compound  symmetry  functional  mean Bader charge on magnesium atoms [e]  mean Bader charge on tin atoms [e]
MgSn3  P63/mmc  DFT (r2SCAN)  1.43  -0.48